Computed values

Sc3ZnGa3Ge2 (scandium zinc gallium germanide) (space group P-62m) by OFR2 (remark: doubtful: it includes the strain energy of another functional's geometry) -> energy of formation -0.56 eV per atom
intermetallic Cu7Al (space group Fm-3m) by r²SCAN -> energy of formation -0.09 eV per atom
MgZr3C (magnesium zirconium carbide) (space group Pm-3m) by r²SCAN -> energy of formation -0.41 eV per atom
intermetallic Tc3Pd (space group P63/mmc) by r²SCAN -> energy of formation -0.09 eV per atom
TaMoSi2C4 (space group P3m1), ordered P3m1 structure with 10% unlike-atom pairs by PET-MAD-S 1.6 (machine-learned potential) -> energy of formation 0.02 eV per atom
CaYbI4 (space group C2/m) by r²SCAN+rVV10 -> energy of formation -1.80 eV per atom
Pb0.255Mg0.745S (space group Fm-3m), random alloy by r²SCAN+rVV10 -> energy of formation -1.35 eV per atom
Sr2AuTe (strontium gold telluride) (space group Cmcm) by r²SCAN+rVV10 -> energy of formation -1.32 eV per atom
intermetallic CaLaIrPt (space group Amm2) by PBEsol -> energy of formation -0.69 eV per atom
TlCdUCl6 (space group P-31c) by r²SCAN+U -> energy of formation -1.71 eV per atom
TiWRu2Si4 (titanium tungsten ruthenium silicide) (space group P2/m) by PBEsol -> energy of formation -0.51 eV per atom
K3NaHf2S6 (space group C2/m) by r²SCAN -> energy of formation -1.74 eV per atom